We ran r²SCAN+rVV10 on La12Co5S in C2/m and found that its volume per atom is 30.0 Å3/atom.

When MnPd3Ni12 in P4/mmm is calculated with PET-OMat-S (machine-learned potential), the VRH shear modulus G is 80.88 GPa, the Young's modulus E in the Hill approximation is 211.5 GPa, the elastic tensor component C11 is 248.8 GPa, the elastic tensor component C12 is 152.5 GPa, the elastic tensor component C13 is 149.4 GPa and the elastic tensor component C33 is 250.3 GPa.

When GaTe in C2/m is calculated with r²SCAN+rVV10 shifted to the HSE06 gap, the refractive index in the long-wavelength limit is 2.97, the optical dielectric constant is 8.82, the n at 589 nm is 3.45, the birefringence Δn at long wavelengths is 0.242, the birefringence at 589 nm is 0.245 and the E_onset (direct absorption, α = 1/μm) is 1.40 eV. Experiment gives GaTe (monoclinic, C2/m) an electronic permittivity of 6.97 (in the basal plane).

We ran HSE06+D3(BJ) on CH8N4O4Te in P-1 (+2% (100) biaxial strain, out-of-plane dimension fixed) and found that its conduction-band effective mass is 0.96 m₀.

When Mg3In2N4 in P2_1/c (spin-restricted) is calculated with DFT (r2SCAN), the density is 5.02 g/cc and the cohesive energy per atom is 3.70 eV per atom.

When a Na interstitial (Na_i) in Na2AuSb in Cmcm (under the most favorable growth conditions for the defect) is calculated with r²SCAN+rVV10 with HSE06 band edges, the formation energy at the VBM for charge state +1 is 0.35 eV and the formation energy at the VBM for charge state 0 is 1.01 eV.

When a-Ta2O5-TiO2-BaO (35.7 mol% TiO2 and 9.3 mol% BaO, balance Ta2O5) is calculated with r²SCAN with HSE06's shift (remark: a learned potential made the glass), the calculated Eg (Tauc) is 4.471 eV and the refractive index n at λ = 633 nm is 2.103.

We ran r²SCAN+rVV10 on AuS in C2/m (for T = 300 K) and found that its median group velocity vg of the heat carriers in the direction of maximum thermal conductivity is 2.3 km/s and its κ-weighted median phonon lifetime for transport along the most conductive direction is 21 ps.

We ran hybrid DFT (HSE06) on a (112) slab of Be2TeSe in P-4m2 (Be2TeSe-terminated, with Be2TeSe beneath, from the bulk band edges) and found that its E_vac − E_CBM is 3.24 eV.

When Cs2AgInCl6 double perovskite is calculated with hybrid DFT (HSE06), the calculated bandgap energy is 2.37 eV.

When Cu vacancy in LaCuTeS in P21/c (in the growth that favours it most) is calculated with r²SCAN with HSE06 band edges, the formation energy at the VBM for charge state 0 is 0.57 eV and the formation energy at the VBM for charge state -1 is 0.59 eV.

We ran DFT (r2SCAN) on Rb6U2Mo4O21 in P-1 and found that its average net Bader charge per Rb atom is 0.89 e, its average net Bader charge per U atom is 3.07 e, its average net Bader charge per Mo atom is 2.70 e and its average net Bader charge per O atom is -1.06 e.

We ran r²SCAN with HSE06 band edges on La on Ba's site in Ba2NdSbO6 in R-3 and found that its number of singly occupied orbitals in the +1 charge state is 0.00, its number of singly occupied orbitals in the 0 charge state is 1 and its number of singly occupied orbitals in the -1 charge state is 0.00.

We ran DFT (r2SCAN) on a Cl interstitial (Cl_i) in HfTi2C3 in Immm (remark: with one C atom pushed out of its site) and found that its relaxation volume Ω_rel of an interstitial chlorine atom is 21.1 Å³.

We ran AM05 on Rb3As in Fm-3m and found that its volume per atom is 38.3 Å3/atom.

We ran DFT (r2SCAN) on Ba2Au4Ge3Bi in P-4m2 and found that its mean atoms-in-molecules (AIM) basin volume for Ba is 25.8 Å³, its mean atoms-in-molecules (AIM) basin volume for Au is 25.9 Å³, its mean atoms-in-molecules (AIM) basin volume for Ge is 20.3 Å³ and its mean atoms-in-molecules (AIM) basin volume for Bi is 27.1 Å³.

When Ag2In2SeS3 in C2 is calculated with DFT (r2SCAN), the direction-averaged hole mass mh (harmonic mean) is 0.309 m₀, the Γ-point frequency of the computational cell's topmost phonon branch is 317.6 cm^-1 and the energy relative to the composition-weighted average of AgInSe2 and AgInS2 in their I-42d forms is 1.739 meV per atom.

We ran evGW0@r²SCAN on As incorporated on the Sb sublattice (AsSb) in InAlPSb in P222_1 (12.5% As-doped) (remark: doubtful: differences from other cells or methods may come from unequal k-meshes, smearings or other settings) and found that its calculated widest band gap in the vicinity of the Fermi level is 0.851 eV and its calculated energy separation between the highest filled and lowest empty states is 0.851 eV.

We ran DFT (r2SCAN) on Sr2PtCu in Amm2 and found that its unscreened plasma energy of the conduction electrons is 3.79 eV, its smallest eigenvalue of the unscreened plasma frequency tensor is 2.81 eV, its lowest plasmon frequency is 6.66 eV, its −ε1/ε2 at 633 nm is 0.09, its absorptance averaged over the solar spectrum in the opaque limit is 51 % and its visible transmittance T_vis at a film thickness of 10 nm is 39 %.

When La2CuPN in P21/m is calculated with DFT (r2SCAN), the ρλ along the worst axis is 58.2 ×10⁻¹⁶ Ω m².

We ran DFT (r2SCAN) on K2GdF6 in P-62m and found that its Gd quadrupolar coupling magnitude is 138 MHz and its Gd NQR frequency ν_NQR (highest line) is 69.1 MHz.

When BaHfSi3O9 in P-6c2 is calculated with DFT (r2SCAN) (remark: signs depend on the cell's orientation), the ionic Pockels coefficient r22 is -1.14 pm/V.

We ran DFT (r2SCAN) on LaSbO in I4/mmm and found that its CIELAB lightness L* is 75, its redness (a*) is 12, its CIELAB b* (+ yellow, − blue) is 9 and its CIELAB chroma is 15.

We ran DFT (r2SCAN) on Sc2InS in R3m (shear strain of +2.25% between the [0001] and [1-100] directions) and found that its average nearest-neighbor distance is 2.666 angstrom, its shortest In–X distance (X in the first shell) is 3.075 angstrom and its longest In bond length in the first coordination shell is 3.157 angstrom.